Simulation summary

Within r2SCAN meta-GGA, MgTi2C in R-3m is found to have an energy above hull (E_hull) of 16 meV atom⁻¹, an E_coh per atom of 5.22 eV per atom, a total density of states (TDOS) at EF of 0.55 per eV per atom, a band-structure Sommerfeld coefficient γ_band of 5.16 mJ/(mol K²) and a crystal density of 3.57 g/cm3. Ba2CaSeO6 in Fm-3m was studied in r2SCAN meta-GGA, where its lowest zone-centre optic mode frequency (negative when imaginary) equals 118.2 1/cm, its linear CTE α_avg (300 K) equals 10.20 ×10⁻⁶ K⁻¹, its Gruneisen gamma at 300 K equals 1.609, its heat capacity Cp at 300 K equals 199.9 J/(mol K) and its entropy at 298.15 K equals 215.4 J/(mol K).